{"compound": "KNaLaTaO5", "space_group": "P4/nmm, No. 129", "method": "r2SCAN", "magnetic moment [μB per formula unit]": 0.00}